DFT results

We ran AM05+SOC on NbMnBa₂O₆ [Fm3̄m] (AFM stacking of FM (111) layers) (remark: doubtful: it includes the strain energy of another functional's geometry) and found that its energy relative to the FM-initialized state is 152.8 meV per Mn atom.